Calculated properties

AuAgBaGeSe₄ (C2) was studied in r2SCAN+rVV10, where its shear modulus equals 12.7 GPa, its Young's modulus equals 34.0 GPa, its Poisson ratio equals 0.34, its density equals 6.39 g/cm³, its hydrostatic bulk modulus equals 33.5 GPa and its universal anisotropy index equals 1.6.
MnCu₂GeS₄ (Pmn2₁) was studied in r2SCAN, where its shear modulus equals 29.6 GPa, its Young's modulus equals 78.7 GPa, its Poisson ratio equals 0.33, its density equals 4.18 g/cm³, its hydrostatic bulk modulus equals 77.0 GPa and its universal anisotropy index equals 0.23. Experiment gives MnCu2GeS4 (Pmn21) a density of 4.11 g/cm³ (orthorhombic, X-ray density).